First-principles data

CaGa2SiN4 (I-42m) by r2SCAN-L -> directionally averaged hole effective mass (harmonic mean) 1.087 m_0
Rb2LaScS4 (P2/m) by DFT-PBEsol -> volume per atom 26.7 A^3/atom